According to r2SCAN+rVV10, rock-salt BiLa has a shear modulus of 31 GPa and a Young's modulus of 78 GPa.
At the r2SCAN level, tetragonal Ti4CaO9 in P4/n, no. 85 shows a shear modulus of 45 GPa and a Young's modulus of 100 GPa.
At the r2SCAN+rVV10 level, Sr8SnBi5 in I-4 shows a shear modulus of 18.5 GPa, a Young's modulus of 46.3 GPa, a Poisson ratio of 0.25, a density ρ of 5.98 g/cm³, a bulk modulus B of 31.3 GPa and an AU of 0.50.
According to r2SCAN, Ni15RhGe4 in P4/mmm has a shear modulus of 94 GPa and a Young's modulus of 245 GPa.
According to r2SCAN+U, orthorhombic Ni8Bi8O23 in Pmc21, no. 26 has a shear modulus of 60 GPa and a Young's modulus of 155 GPa.
According to r2SCAN+U, Mg4VO5 in C2/c has a shear modulus of 129 GPa and a Young's modulus of 308 GPa.
According to r2SCAN, tetragonal In8CoY2 in P4/mmm, no. 123 has a shear modulus of 35.6 GPa, a Young's modulus of 90.3 GPa, a Poisson ratio of 0.27, a density ρ of 7.61 g/cm³, a bulk modulus B of 65.4 GPa and an AU of 0.09.
According to r2SCAN, cubic AlIrLa4 in F-43m, no. 216 has a shear modulus of 18 GPa and a Young's modulus of 47 GPa.
At the r2SCAN+rVV10 level, tetragonal BeHg4Se5 in I-4, no. 82 shows a shear modulus of 17.7 GPa, a Young's modulus of 48.1 GPa, a Poisson ratio of 0.36, a density ρ of 7.72 g/cm³, a bulk modulus B of 57.6 GPa and an AU of 1.0.
According to r2SCAN+rVV10, δ-GeS2 in I41/acd, no. 142 has a shear modulus of 12.8 GPa, a Young's modulus of 31.0 GPa, a Poisson ratio of 0.21, a density ρ of 3.16 g/cm³, a bulk modulus B of 16.3 GPa and an AU of 3.1. In the lab, GeS2 (amorphous) shows a shear modulus of 8.9 GPa, a Young's modulus of 20 GPa and a bulk modulus of 13.5 GPa. In the lab, GeS2 (orthorhombic, Fdd2) shows a density of 2.94 g/cm³ (single crystal).
According to r2SCAN, BaTaF6 in R-3 has a shear modulus of 23 GPa and a Young's modulus of 56 GPa.
According to r2SCAN, rhombohedral In2S3 in R-3m, no. 166 has a shear modulus of 16 GPa and a Young's modulus of 40 GPa.